Simulation summary

Fe₄CoRhSi₂ (P4̄m2) by DFT-r2SCAN → unscreened Drude plasma energy 4.41 eV, lowest plasmon excitation energy 21.17 eV, −ε′/ε″ (633 nm) 0.03, total solar absorptance of an opaque surface 43 %, visible light transmittance of a 10 nm film 18 %, spectral width of the hyperbolic regime 0.00 eV
SiTeS (Cc) by r²SCAN+rVV10 → net magnetic moment μ 0.0 μB/atom
AgCu2PS4 (I-42m) by DFT-r2SCAN → computed minimum direct band gap 1.69 eV
RbCdAsCl6 (P312) by r²SCAN+rVV10 → As 4p electron count per atom (filled states) 2.2, Cl 3p electron count per atom (filled states) 5.5, barycentre of the filled part of the Cl 3p band referenced to the valence band edge Ev -1.88 eV
ZrN/InGaP₂(001) contact by DFT-r2SCAN → specific interfacial energy 1.18 J m⁻²
Zr₅AuSb₃ (P6₃/mcm) by DFT-r2SCAN → Drude plasma energy ħΩ_p 2.76 eV, √⟨v_F²⟩ 4.05 ×10⁵ m/s, ρλ 27.8 ×10⁻¹⁶ Ω m², ωp,min 2.18 eV, Drude plasma energy (maximum over directions) 3.66 eV, ρ0λ along the best axis 17.0 ×10⁻¹⁶ Ω m²
YNi₃AuB (P6/mmm) by DFT-r2SCAN → formation enthalpy -0.5 eV per atom
V₃ICl₇ (P3m1) by r²SCAN+U+rVV10 → Bader volume averaged over V sites 10.2 Å3, Bader volume averaged over I sites 37.8 Å3, Bader volume averaged over Cl sites 29.1 Å3
Rh4Cu3 (I4/mmm) by DFT-r2SCAN (remark: metallic, and in good metals electrons carry most of the heat) → B/G 2.32, speed of longitudinal sound waves 5.51 km s⁻¹, transverse acoustic velocity 2.89 km s⁻¹, Debye sound velocity vD 3.23 km s⁻¹, Debye temperature 410 K, minimum lattice thermal conductivity κ_min 1.1 W/mK
GaAl₂Sb₃ (P3m1) by DFT-PBEsol → formation enthalpy -0.1 eV per atom
K₄CdAs₂ (R3̄m) by DFT-PBEsol → elastic modulus C13 7.40 GPa, elastic modulus C33 38.44 GPa, elastic modulus C44 4.92 GPa, ν_VRH 0.288, longitudinal wave speed cL in a polycrystal 3.147 km s⁻¹, isotropic aggregate VS 1.716 km s⁻¹
RbPtWO6 (Imma) by DFT-HSE06 → largest magnitude of the magnetisation integrated over one O-centred atomic sphere 0.55 μB, largest magnitude of the magnetisation integrated over one Pt-centred atomic sphere 0.33 μB
K2LiAlH6 (R-3m), Dy on Li's site, in equilibrium with the phases into which the crystal would decompose by r²SCAN with HSE06 band edges → defect formation energy E^f for a mid-gap Fermi level 2.72 eV
IrGeP (Pmn2₁) by DFT-HSE06 → computed band gap 0.5 eV
Th₂AuSi₃ (P6̄m2) by DFT-r2SCAN → Th 6d partial density of states at the Fermi level per eV per Th atom 0.38, Th 5f partial density of states at the Fermi level per eV per Th atom 0.30, Au 5d partial density of states at the Fermi level per eV per Au atom 0.047, Si 3p partial density of states at the Fermi level per eV per Si atom 0.15
Fr2MnFe(CN)6 (Fm-3m) by r²SCAN shifted to the HSE06 gap → photon energy at which the direct absorption coefficient reaches 10 μm⁻¹ 5.38 eV, absorption coefficient at 589 nm from direct transitions 0.00 per μm, photovoltaic efficiency limit of a 0.5 μm film from direct optical transitions 0.0 %
C₅H₄N₂O₅Sr (P2₁/c) by r²SCAN+rVV10 shifted to the HSE06 gap → RI (long-wavelength limit) 1.77, high-frequency dielectric constant 3.12, index of refraction at 589 nm 1.80, long-wavelength Δn 0.271, birefringence at 589 nm 0.303, Abbe number 29
Ga₂Sn₂Bi (I4/mmm), neutral vacant Bi site (Va_Bi), periodic cell with 25 atoms by DFT (LDA) → density of states within about 0.4 eV of the Fermi energy 0.499 states/eV per atom
Fe₂(SO₄)₃ (P2₁/c) by r²SCAN+U → magnetic ordering (Curie) temperature 32 K, mean-field ordering temperature 47 K, paramagnetic Curie temperature θp -78 K, spin-wave bandwidth 6.0 meV; vs expt.: Curie temperature 28.8 K (monoclinic, L-type ferrimagnetic ordering temperature), Curie-Weiss temperature -82 K (monoclinic)
Cu₂Zn₃ (P3̄m1), with the lattice vectors of Cu₂Al₃ by HSE03 → computed band gap 0.0 eV
amorphous B80C20 at 1.972 g/cm³ by r²SCAN+rVV10 (remark: a learned potential made the glass; this method failed its lab check; its conductivities tend to be low) → thermal conductivity at 300 K from Allen-Feldman theory 1.36 W/mK, coefficient of thermal diffusivity at 300 K 0.607 mm²/s
Sr₂CoReO₆ (R3̄) by r²SCAN+U → vibrational free energy at 50 K 54 meV per atom, vibrational free energy at 100 K 52 meV per atom, vibrational free energy at 200 K 39 meV per atom, vibrational free energy at 298 K 18 meV per atom, vibrational free energy at 600 K -85 meV per atom, vibrational free energy at 1000 K -279 meV per atom
ZnMnGa₄S₈ (P4̄) by DFT-r2SCAN → specific heat at constant volume at 298 K 0.474 J/g·K
FeCH₃PO₃·H₂O (P2₁) by r²SCAN+rVV10 shifted to the HSE06 gap → photon energy at which the direct absorption coefficient reaches 1 μm⁻¹ 4.13 eV, computed E_onset − Eg 0.02 eV, photon energy at which the direct absorption coefficient reaches 10 μm⁻¹ 8.18 eV, absorption coefficient at 589 nm from direct transitions 0.00 per μm, photovoltaic efficiency limit of a 0.5 μm film from direct optical transitions 0.0 %